elpasolite Cs2NaGdBr6 by r²SCAN+rVV10 shifted to the HSE06 gap -> onset of direct absorption at 10 per μm 6.48 eV, direct absorption at 589 nm 0.00 per μm, efficiency of an ideal solar cell 0.5 μm thick by direct absorption 0.0 %
Tl3InF6 (Fm-3m) by r²SCAN shifted to the HSE06 gap -> onset of direct absorption at 10 per μm 3.85 eV, direct absorption at 589 nm 0.00 per μm, efficiency of an ideal solar cell 0.5 μm thick by direct absorption 0.6 %
Cs2AgBiCl6 double perovskite (Fm-3m) by r²SCAN+rVV10 shifted to the HSE06 gap -> onset of direct absorption at 10 per μm 3.83 eV, direct absorption at 589 nm 0.00 per μm, efficiency of an ideal solar cell 0.5 μm thick by direct absorption 0.1 %
CaCeF6 (No. 225) by r²SCAN shifted to the HSE06 gap -> onset of direct absorption at 10 per μm 5.77 eV, direct absorption at 589 nm 0.00 per μm, efficiency of an ideal solar cell 0.5 μm thick by direct absorption 0.0 %